Calculated properties

* Na3Sr2US6 [C2/m]: r2SCAN+rVV10 net moment 0.00 μB/formula unit
* Tc2FeAl [Fm-3m]: DFT (PBE) net magnetic moment 0.00 μB per formula unit
* Fe6AlB6 [Cmmm]: r2SCAN meta-GGA magnetic moment 10.78 μB per formula unit
* Cs2TlGdF6 [Fm-3m]: r2SCAN meta-GGA net magnetic moment 7.0 μB/formula unit